Calculated properties

When the (010) surface of orthorhombic B6CdH12N4O10 in Fdd2 (H termination above N, from the bulk band edges) is calculated with DFT-HSE06, the surface electron affinity χ is 1.05 eV.

When the (10-1) surface of monoclinic Sc2Te3 (scandium telluride) in P21/m (Te termination above Te and Sc, from the bulk band edges) is calculated with DFT-HSE06, the surface electron affinity χ is 4.42 eV.